First-principles data

- FeIrAl2 [Fm-3m]: DFT (r2SCAN) avg. Bader vol. (Fe) 14.5 Å³, avg. Bader vol. (Ir) 27.1 Å³, avg. Bader vol. (Al) 4.6 Å³
- K2AgSn3S8 [R3m]: r²SCAN+rVV10 avg. Bader vol. (K) 22.7 Å³, avg. Bader vol. (Ag) 16.6 Å³, avg. Bader vol. (Sn) 14.4 Å³, avg. Bader vol. (S) 30.2 Å³
- Y6C2Te3Se [C2/m]: DFT (r2SCAN) avg. Bader vol. (Y) 15.8 Å³, avg. Bader vol. (C) 23.2 Å³, avg. Bader vol. (Te) 38.1 Å³, avg. Bader vol. (Se) 30.8 Å³
- LaInAl [Immm]: DFT (r2SCAN) avg. Bader vol. (La) 25.8 Å³, avg. Bader vol. (In) 34.6 Å³, avg. Bader vol. (Al) 22.4 Å³
- ScZnSn [P63/mmc]: DFT (r2SCAN) avg. Bader vol. (Sc) 12.7 Å³, avg. Bader vol. (Zn) 18.0 Å³, avg. Bader vol. (Sn) 31.1 Å³
- LiBaP [P63/mmc]: r²SCAN+rVV10 avg. Bader vol. (Li) 4.0 Å³, avg. Bader vol. (Ba) 28.8 Å³, avg. Bader vol. (P) 43.3 Å³
- V3Co2Rh3 [Pmmm]: DFT (r2SCAN) avg. Bader vol. (V) 9.8 Å³, avg. Bader vol. (Co) 12.2 Å³, avg. Bader vol. (Rh) 16.0 Å³
- IrAgZn4 [C2/m]: DFT (r2SCAN) avg. Bader vol. (Ir) 19.4 Å³, avg. Bader vol. (Ag) 17.6 Å³, avg. Bader vol. (Zn) 12.3 Å³
- TiCu2P2 [P63/mmc]: DFT (r2SCAN) avg. Bader vol. (Ti) 10.3 Å³, avg. Bader vol. (Cu) 12.0 Å³, avg. Bader vol. (P) 18.7 Å³
- LaPt2GeSi [P4/nmm]: DFT (r2SCAN) avg. Bader vol. (La) 20.3 Å³, avg. Bader vol. (Pt) 23.0 Å³, avg. Bader vol. (Ge) 15.5 Å³, avg. Bader vol. (Si) 12.6 Å³
- Ba4Bi2S [I4/mmm]: r²SCAN+rVV10 avg. Bader vol. (Ba) 32.8 Å³, avg. Bader vol. (Bi) 73.9 Å³, avg. Bader vol. (S) 30.6 Å³
- CsLi2Sb [Pmmn]: r²SCAN+rVV10 avg. Bader vol. (Cs) 45.4 Å³, avg. Bader vol. (Li) 4.4 Å³, avg. Bader vol. (Sb) 71.1 Å³
- LuNi2Be3 [P6/mmm]: DFT (r2SCAN) avg. Bader vol. (Lu) 14.1 Å³, avg. Bader vol. (Ni) 22.3 Å³, avg. Bader vol. (Be) 3.8 Å³
- Cs3Cd2F7 [I4/mmm]: DFT (r2SCAN) avg. Bader vol. (Cs) 33.8 Å³, avg. Bader vol. (Cd) 13.9 Å³, avg. Bader vol. (F) 15.3 Å³
- Ti5Zn2In [I4/mmm]: DFT (r2SCAN) avg. Bader vol. (Ti) 14.0 Å³, avg. Bader vol. (Zn) 19.2 Å³, avg. Bader vol. (In) 26.5 Å³
- NaGdRhH6 [F-43m]: DFT (r2SCAN) avg. Bader vol. (Na) 8.2 Å³, avg. Bader vol. (Gd) 17.0 Å³, avg. Bader vol. (Rh) 16.8 Å³, avg. Bader vol. (H) 7.7 Å³
- CsPbAlTe3 [Cmcm]: r²SCAN+rVV10 avg. Bader vol. (Cs) 40.7 Å³, avg. Bader vol. (Pb) 26.6 Å³, avg. Bader vol. (Al) 9.2 Å³, avg. Bader vol. (Te) 51.1 Å³
- PbCrF5 [C2/c]: r²SCAN+U avg. Bader vol. (Pb) 22.2 Å³, avg. Bader vol. (Cr) 7.6 Å³, avg. Bader vol. (F) 15.4 Å³
- Ta3Al3B [Fd-3m]: DFT (r2SCAN) avg. Bader vol. (Ta) 15.9 Å³, avg. Bader vol. (Al) 15.1 Å³, avg. Bader vol. (B) 11.8 Å³
- Pd6AgAu2 [C2/m]: DFT (r2SCAN) avg. Bader vol. (Pd) 15.3 Å³, avg. Bader vol. (Ag) 14.7 Å³, avg. Bader vol. (Au) 17.5 Å³
- Na2MnU2(C2O4)6·4H2O [P-1]: r²SCAN+U avg. Bader vol. (Na) 9.4 Å³, avg. Bader vol. (Mn) 10.4 Å³, avg. Bader vol. (U) 15.7 Å³, avg. Bader vol. (H) 1.8 Å³, avg. Bader vol. (C) 5.0 Å³, avg. Bader vol. (O) 15.7 Å³
- Na2PH [Cmcm]: DFT (r2SCAN) avg. Bader vol. (Na) 10.6 Å³, avg. Bader vol. (P) 47.4 Å³, avg. Bader vol. (H) 11.6 Å³
- Zr3Pd4Bi2Sb2 [I-42m]: DFT (r2SCAN) avg. Bader vol. (Zr) 15.4 Å³, avg. Bader vol. (Pd) 23.1 Å³, avg. Bader vol. (Bi) 32.4 Å³, avg. Bader vol. (Sb) 28.3 Å³
- Y4SnC2Bi [P-6m2]: DFT (r2SCAN) avg. Bader vol. (Y) 15.8 Å³, avg. Bader vol. (Sn) 38.3 Å³, avg. Bader vol. (C) 20.9 Å³, avg. Bader vol. (Bi) 38.0 Å³